Computed values

With r2SCAN, we obtain for Cu4AgSn (F-43m) an Im ε_inter at ħω = 3 eV of 11 and an Im ε_inter at ħω = 5 eV of 5.3.